Calculated properties

[PBEsol] RuCo3Ni3Zn in Fmm2 (remark: doubtful; another spin order may be lower): M_tot per f.u. = 3.99 μ_B
[r²SCAN] MnSnN2 in P3m1 (remark: another spin order may be lower): M_tot per f.u. = 2.89 μ_B
[HSEsol] Ag4BiZn7In4Te16 in I-4: M_tot per f.u. = 0.00 μ_B
[r²SCAN+rVV10] SeOF₂ (seleninyl fluoride) in P2₁, #4: M_tot per f.u. = 0.00 μ_B
[PBE] Ca₃CdPb₂ in Cmmm, #65: M_tot per f.u. = 0.00 μ_B
[r²SCAN+rVV10] KPd₂Br₅ in C2/c, #15: M_tot per f.u. = 0.00 μ_B
[PBEsol] ScHSe in P6̄m2, #187: M_tot per f.u. = 0.00 μ_B
[r²SCAN] DyIrSi₃ in I4mm, #107 (remark: doubtful: the cells may be in different spin or electronic states, so their differences needn't come from the stated change; other calculations of this phase find no net moment): M_tot per f.u. = 4.59 μ_B
[AM05] Mn₃Pb in P6₃/mmc, #194 (remark: another spin order may be lower): M_tot per f.u. = 4.93 μ_B
[HSE06] Cd₃MnSe₄ in Pmm2, #25: M_tot per f.u. = 0.00 μ_B
[PBEsol] Co₂Si (dicobalt silicide) in P6̄2m, #189: M_tot per f.u. = 1.60 μ_B
[r²SCAN+rVV10] Nb₂AsTe₂ in R3̄m, #166: M_tot per f.u. = 0.00 μ_B
[r²SCAN+rVV10] CdC5N4H5Cl3 in P21/c: M_tot per f.u. = 0.00 μ_B
[PBEsol] PdIn in Pm-3m: M_tot per f.u. = 0.00 μ_B
[r²SCAN] Zr₄Ti₅Al₃ in P6̄m2, #187: M_tot per f.u. = 0.00 μ_B
[r²SCAN] BeGa₂O₄ in Fd3̄m, #227: M_tot per f.u. = 0.00 μ_B
[r²SCAN+U] RbTl₂NpF₈ in I4̄m2, #119: M_tot per f.u. = 2.00 μ_B
[PBEsol] Li7PH4 in I4/mmm: M_tot per f.u. = 0.00 μ_B
[r²SCAN+U] Mn2SiTeF6 in C2: M_tot per f.u. = 0.00 μ_B
[PBE] ScNi₆Al₆ in Immm, #71: M_tot per f.u. = 0.00 μ_B
[r²SCAN+SOC] NpOSe in P4/nmm, #129: M_tot per f.u. = 2.87 μ_B
[r²SCAN] Cs₃TlPb₄ in Pmmn, #59: M_tot per f.u. = 0.00 μ_B
[HSE06] chalcopyrite cadmium tin phosphide in I4̄2d, #122: M_tot per f.u. = 0.00 μ_B
[LAK] TiAgCo2 in P4/mmm (remark: doubtful; another spin order may be lower): M_tot per f.u. = 1.36 μ_B